Computed values

[r2SCAN, with a core hole] sodium telluride (Na6Te5) (Imm2, #44), element: Te: site-averaged tellurium 3d5/2 XPS binding energy calculated with a core hole = 572.12 eV